Calculated properties

With PET-OMat-S (machine-learned potential), we obtain for tetragonal MnGaSi (P4/nmm) a conventional cell volume (6 atoms) of 74.65 Å³ and a volume per atom of 12.44 Å³.
With SevenNet-l3i5 (machine-learned potential), we obtain for tetragonal VPtPd$_{6}$ (P4/mmm) a conventional cell volume (8 atoms) of 120.7 Å³ and a volume per atom of 15.09 Å³.